r²SCAN run on non-crystalline (HfO2)0.62(ZrO2)0.207(Sc2O3)0.087(TiO2)0.087 (remark: a learned potential made the glass) finished: dielectric constant κ (static) = 20.735
HISS run on RuNi (space group R-3m) finished: computed E_gap = 0.0 eV
r²SCAN+rVV10 run on non-crystalline Ge12As31Sb9Se48 (at.%) (remark: a learned potential made the glass) finished: electronic contribution to the dielectric constant = 9.07, static dielectric constant κ = 14.0
r²SCAN+rVV10 run on SrBiS2F (space group P4/nmm) finished: exfoliation energy per unit area = 34.4 meV/Å², exfoliation energy E_exf = 56 meV atom⁻¹, single-layer ionisation potential = 5.30 eV, electron affinity (EA) of a single layer = 4.17 eV
r²SCAN run on LiMg2InSb4 (space group Pc), temperature: 300 finished: r2SCAN BTE lattice thermal conductivity along c at 300 K = 1.54 W/mK
r²SCAN+rVV10 run on RbTlHgCl4 (space group P21/m) finished: ΔE_hull = 47 meV atom⁻¹, atomisation energy per atom = 2.66 eV per atom, volumetric mass density = 4.90 g/cm3, formation enthalpy with spin-orbit coupling = -1.327 eV per atom
r²SCAN with HSE06 band edges run on Y2Si2O7 (space group P21/m), interstitial O finished: zero-phonon line (ZPL) for electron capture at q = 0 = 4.63 eV, reorganization energy for electron capture by the q = 0 defect = 4.35 eV
r²SCAN+U+rVV10 run on KHgCoCl6 (space group C2) finished: hole effective mass at 2° from the a axis = 2.6 m_0, mh* along b = 17 m_0, hole mass 2° off the ab-plane normal = 22 m_0
r²SCAN+rVV10 run on C10H24AlN3 (space group P-1) finished: VB1–VB2 splitting = 0.06 eV
r²SCAN with HSE06 band edges run on RuAsSe (space group P21), F on the Se site, site 2a at 0.35 0.88 0.88 finished: number of unpaired spins in charge state +1 = 0.00, number of unpaired spins in charge state 0 = 1, number of unpaired spins in charge state -1 = 0.00
r²SCAN run on YCuZn4 (space group Pmma) finished: imaginary dielectric function ε2 (interband only) at 0.5 eV = 79, imaginary dielectric function ε2 (interband only) at 0.75 eV = 43, imaginary dielectric function ε2 (interband only) at 1 eV = 29, imaginary dielectric function ε2 (interband only) at 1.25 eV = 22, imaginary dielectric function ε2 (interband only) at 1.5 eV = 21, imaginary dielectric function ε2 (interband only) at 2 eV = 23
HISS run on TiCu2Al (space group Fm-3m), +2% biaxial strain in the (110) plane, other dimensions held finished: computed E_gap = 0.0 eV
r²SCAN run on IrZnIn2 (space group P63/mmc) finished: bulk modulus B = 129 GPa
r²SCAN run on Sc2SbSe (space group Pmmn) finished: reflectance at 450 nm = 38 %, reflectance at 550 nm = 36 %, reflectance at 633 nm = 35 %, reflectance at 650 nm = 35 %
PET-OMAD-S (machine-learned potential) run on MgCd2HgSSe3 (space group Pm) (remark: without LO-TO splitting) finished: highest phonon wavenumber at q = 0 (without LO–TO splitting) = 311 cm^-1
r²SCAN+rVV10 run on Os (0001) bonded to B-terminated aluminium diboride-type ScB2 (0001) finished: W_sep = 5.72 J m-2, metal–substrate work of adhesion Wa (not exceeding 2σ_metal) = 5.72 J m-2, θc = 55 degrees, interface spacing = 1.81 Å
r²SCAN+rVV10 and r²SCAN run on zincblende magnesium telluride finished: largest longitudinal component of the piezoelectric stress tensor in any direction = 0.17 C m⁻², highest longitudinal piezoelectric charge constant d = 4.5 pC/N, maximum shear piezoelectric coefficient d = 7.8 pC/N, absolute value of the hydrostatic piezoelectric charge coefficient = 0.0 pC/N, maximum longitudinal piezoelectric voltage coefficient = 69.3 mV m/N, highest electromechanical coupling constant K² (thickness mode) = 0.7 %
r²SCAN run on Zr4TiAg (space group P4/mmm) finished: bulk modulus B = 98 GPa
r²SCAN+rVV10 run on SrSnBi (space group Cm) finished: product of resistivity and electron mean free path along the least favourable axis = 150 ×10⁻¹⁶ Ω m²
HSE06 run on Sc2Co2RhSn2 (space group Cm) finished: volume per atom = 17 Å3/atom
r²SCAN+rVV10 run on Y2GeCl8 (space group C2/m) finished: exfoliation energy per unit area = 12.0 meV/Å², exfoliation energy E_exf = 50 meV atom⁻¹, single-layer ionisation potential = 6.94 eV, electron affinity (EA) of a single layer = 3.63 eV
r²SCAN run on Bi4Mg(P2O7)4 (space group P1) finished: Bi 6s electron count per atom (filled states) = 1.7, occupied Bi 6s band center relative to the valence band maximum = -8.15 eV, Bi 6p electron count per atom (filled states) = 1.2, occupied Bi 6p band center relative to the valence band maximum = -5.19 eV, P 3p electron count per atom (filled states) = 1.1, occupied P 3p band center relative to the valence band maximum = -5.75 eV
r²SCAN run on CuCo4FeSe8 (space group F-43m) finished: ΔE_hull = 10 meV atom⁻¹, atomisation energy per atom = 3.76 eV per atom, volumetric mass density = 6.52 g/cm3
PBEsol+D3 run on cadmium(II) oxide (space group I4/m) finished: lowest zone-centre optic mode frequency (negative when imaginary) = 29.63 cm^-1